Computed values

formula, space group, functional, result
cesium hexachlorozirconate, "P-3m1, no. 164", PET-OMAD-S (machine-learned potential), cell volume V (9 atoms) 270.7 Å³
Ag3Ge2, "Cmcm, no. 63", r2SCAN meta-GGA, conventional cell volume (40 atoms) 774.4 Å³; volume per atom 19.36 Å³
Ba2ZrTiO6, P4mm, DFT (PBE), volume of the conventional unit cell 142.3 Å³; number of atoms in the cell 10
InGaSe3, "R32, no. 155", DFT-LDA, "unit cell volume (hexagonal axes, Z = 6) 688.7 Å³"